DFT results

Q: What does strained cells' levels (r2SCAN, without spin-orbit coupling) give for tetragonal TiCdCu2Te4 (P-42m) (temperature: 600, bands: hse06, carriers: holes, doping: 19)?
A: The holes' deformation potential is 1.7 eV.